{"formula": "SrMgPd(1 0 0)", "sg": "Pnma", "case": "outermost layer Sr, subsurface Mg", "xc": "DFT-r2SCAN", "outward relaxation of surface Sr atoms relative to the slab center [angstrom]": -0.11}
{"formula": "Zn3Mo2O9", "sg": "P21/m", "case": "(001) surface, ending in O over O and Mo", "xc": "DFT-r2SCAN", "outward relaxation of surface O atoms relative to the slab center [angstrom]": -0.10}